Within DFT-r2SCAN, NaW$_{3}$O$_{8}$ (sodium tungsten oxide) in No. 38 is found to have a transparency bandwidth above the lowest plasmon energy of 1.28 eV, a hyperbolic window width ΔE of 0.21 eV, a CIE 1976 a,b chroma of 61, a L* value of 87, a CIELAB a* of -8 and a yellowness (b*) of 60.

layered LiTiO$_{2}$ was studied in DFT-r2SCAN, where its transparency bandwidth above the lowest plasmon energy equals 2.75 eV, its hyperbolic window width ΔE equals 0.82 eV, its CIE 1976 a,b chroma equals 43, its L* value equals 39, its CIELAB a* equals 41 and its yellowness (b*) equals 14.

Within DFT-r2SCAN, F9 Ga3 H4 N1 in No. 186 is found to have a transparency bandwidth above the lowest plasmon energy of 6.55 eV, a hyperbolic window width ΔE of 0.00 eV, a CIE 1976 a,b chroma of 103, a L* value of 60, a CIELAB a* of 42 and a yellowness (b*) of 94.